First-principles data

| Crystal | Symmetry | Functional | Remark | Result |
|---|---|---|---|---|
| orthorhombic dicalcium manganate (Ca₂MnO₄) | Pbam | MACE-MPA-0 (machine-learned potential) | - | volume of the unit cell (Z = 2) 169.4 Å³ |
| rhombohedral tungsten diselenide (WSe₂) | R-3m | GFN1-xTB (tight binding) | - | volume of the conventional unit cell (hexagonal axes, 9 atoms) 160.7 Å³ |
| cubic Cs₂KLaCl₆ | Fm-3m | DFT-PBEsol | - | cell volume V (Z = 4) 1470 Å³; volume per atom 36.75 Å³ |
| AgGe2SiAs4 | Fmm2 | DFT-r2SCAN | - | unit cell volume (32 atoms) 746.9 Å³ |
| rhombohedral zinc germanium nitride (ZnGeN₂) | R3m | DFT-PBE | - | cell volume V (hexagonal axes, 12 atoms) 143.8 Å³ |
| tetragonal Nb₂WCrC₂ | P4mm | DFT-PBEsol | - | unit cell volume 72.38 Å³; number of formula units Z 1 |
| monoclinic PtNiGe₂ | P2₁/m | PET-OMat-S (machine-learned potential) | - | unit cell volume (8 atoms) 122.7 Å³ |
| trigonal PtCo₅Ni₄ | P3m1 | DFT-PBEsol | - | unit cell volume (10 atoms) 110.4 Å³; volume per atom 11.04 Å³ |
| monoclinic CuAgAl₁₂ | C2/m | DFT-PBEsol | - | cell volume V 442.2 Å³; number of atoms in the cell 28; volume per atom 15.79 Å³ |
| rhombohedral K₂PbW₂O₈ | R-3m | DFT-r2SCAN | - | unit cell volume (hexagonal axes, 39 atoms) 659.4 Å³ |
| orthorhombic Sn₂Mg₂S₃Se | Pmm2 | DFT-PBEsol | - | unit-cell volume 227.0 Å³; number of formula units Z 1; volume per atom 28.38 Å³ |
| WTaSTe3 | P3m1 | rev-vdW-DF2 | - | conventional cell volume 144.2 Å³; number of formula units Z 1 |
| trigonal CaZn₂N₂ | P-3m1 | DFT (LDA) | - | unit cell volume 58.53 Å³; number of formula units Z 1; volume per atom 11.71 Å³ |
| tetragonal Na₂Zn | I4/mcm | DFT-PBE | - | cell volume V 327.4 Å³; number of atoms in the cell 12 |
| bridgmanite (MgSiO3) | Pnma | MACE-MPA-0+D3(BJ) (machine-learned potential) | - | unit cell volume (Z = 4) 165.3 Å³ |
| trigonal tellurium | - | DFT-r2SCAN | doubtful: it relaxed to a cell whose proportions differ from the given one's by over 8% | conventional cell volume 108.3 Å³; number of atoms in the cell 3 |
| cubic WFeCoSi | F-43m | DFT-HSE06 | - | unit cell volume (16 atoms) 193.8 Å³ |
| trigonal tin dioxide (SnO₂) | P3₁21 | DFT-PBEsol | - | volume of the unit cell 148.1 Å³; number of atoms in the cell 9 |
| PbSi2 | P3m1 | PBE+rVV10L | - | volume of the unit cell 312.1 Å³; number of atoms in the cell 12 |
| orthorhombic K₅Cu₃O₄ | Cmc2₁ | r²SCAN+U | - | conventional cell volume 1001 Å³; number of atoms in the cell 48 |
| rhombohedral Sr₄RhAg₃ | R-3m | PET-OMat-S (machine-learned potential) | - | unit cell volume (hexagonal axes) 687.7 Å³; number of formula units Z 3 |
| orthorhombic CaNiIn₂ | Cmcm | DFT-r2SCAN | - | unit cell volume 336.3 Å³; number of atoms in the cell 16 |
| tetragonal V₄MoFe | P4/mmm | DFT-r2SCAN | - | volume of the unit cell 80.16 Å³; number of atoms in the cell 6; volume per atom 13.36 Å³ |
| tetragonal LaCuSbO | P4/nmm | r²SCAN+rVV10 | - | unit cell volume (Z = 2) 161.7 Å³ |